LiNbO3-type PbZnO3 in R3c, no. 161 was studied in r²SCAN, where its polar well depth upper bound equals 42.8 meV/atom and its non-polar reference's energy above the crystal equals 42.8 meV/atom.